Calculated properties

NiCo2Ge2 (space group Pmma); vdW-DF3-opt1; cell volume (Z = 2) 121.9 Å³; volume per atom 12.19 Å³
TaRh3Ge3 (space group Pnma); r²SCAN; cell volume V 435.4 Å³; number of atoms in the cell 28
La2Sb (space group I4/mmm); PW91; unit-cell volume (12 atoms) 401.5 Å³
NbTi2SnS8 (space group P3m1); r2SCAN+rVV10; unit cell volume 247.3 Å³; number of formula units Z 1; volume per atom 20.61 Å³